Simulation summary

When orthorhombic Na₃TlO₂ in Pnma is calculated with DFT (r2SCAN), the B_0 is 42 GPa.
When ZrVIr in Imma is calculated with PET-OMat-S (machine-learned potential), the B_0 is 187 GPa.
We ran SevenNet-0 (machine-learned potential) on monoclinic GaAlBAs₃ in Cm and found that its B_0 is 74 GPa.
We ran DFT (r2SCAN) on tetragonal CrRh₅Ir₂ in I4/mmm and found that its B_0 is 274 GPa.
When orthorhombic FeRuPtAu₅ in Pmm2 is calculated with SevenNet-0 (machine-learned potential) (remark: doubtful: it relaxed to a cell whose proportions differ from the given one's by over 8%), the B_0 is 135 GPa.
We ran r²SCAN+rVV10 on monoclinic Ba₃Cd₂Bi₂Sb₂ in C2/m and found that its B_0 is 34 GPa.
When cubic Ca₆LaTe₈ in Fm-3m is calculated with r²SCAN+rVV10, the B_0 is 35 GPa.
When orthorhombic La₅Sn₄ in Pnma is calculated with DFT (r2SCAN), the B_0 is 48 GPa.
We ran r²SCAN+rVV10 on triclinic C₁₂H₁₄N₄S₂ in P-1 and found that its B_0 is 12 GPa.
When tetragonal MgCd₂As₂ in P4₂/nmc is calculated with r²SCAN+rVV10, the B_0 is 51 GPa.
We ran DFT (r2SCAN) on Sc4Zr5 in I4/mmm and found that its B_0 is 70 GPa.
When L21 NdAu₂In is calculated with DFT (r2SCAN), the B_0 is 93 GPa.
When monoclinic Ca₂CdTeO₆ in P2₁/c is calculated with DFT (r2SCAN), the B_0 is 134 GPa.
When rhombohedral Co₂O₃ in R-3c is calculated with r²SCAN+U, the B_0 is 276 GPa.
When hexagonal HfZrCS in P-6m2 is calculated with PET-OMAD-S (machine-learned potential), the B_0 is 165 GPa.
When tetragonal Sc₂BC₂ in I4/mmm is calculated with DFT (r2SCAN), the B_0 is 147 GPa.
When orthorhombic Ca₂Mg₅Ag₅ in Pmmm is calculated with DFT (r2SCAN), the B_0 is 50 GPa.
We ran DFT (r2SCAN) on monoclinic Mg₈AgZn₂ in C2/m and found that its B_0 is 48 GPa.
We ran DFT (r2SCAN) on Pd2Ge in Pnma and found that its B_0 is 163 GPa.
When monoclinic K₂NaBP₂ in C2/m is calculated with DFT (r2SCAN), the B_0 is 22 GPa.
We ran r²SCAN+rVV10 on trigonal CsHf₁₁Bi₃ in P-3m1 and found that its B_0 is 49 GPa.
When monoclinic CaY₂S₃ in C2/m is calculated with DFT (r2SCAN), the B_0 is 86 GPa.
When cubic Sc₂Ir₆B in Fm-3m is calculated with DFT (r2SCAN), the B_0 is 269 GPa.
We ran DFT (r2SCAN) on Gd7BiNb8O32 in C2 and found that its B_0 is 142 GPa.
When orthorhombic NbCu₃ in Pmmn is calculated with DFT (r2SCAN), the B_0 is 180 GPa.
When orthorhombic Y₂PtCuAl₄ in Amm2 is calculated with PET-MAD-S 1.6 (machine-learned potential), the B_0 is 87 GPa.
We ran DFT (r2SCAN) on orthorhombic SrAuGa₂Al in Imm2 and found that its B_0 is 72 GPa.
We ran DFT (r2SCAN) on Mg3Cu2Zn2P4 in P-3m1 and found that its B_0 is 87 GPa.
We ran r²SCAN+U on Li4CrO4 in Cmcm and found that its B_0 is 89 GPa.
We ran r²SCAN+rVV10 on Ra2InSb2F in P42/mcm and found that its B_0 is 36 GPa.
We ran DFT (r2SCAN) on rhombohedral Ba₃SrRhO₆ in R-3c and found that its B_0 is 96 GPa.
When MnNi12Sb3 in P4/mmm is calculated with DFT-PBEsol, the B_0 is 196 GPa.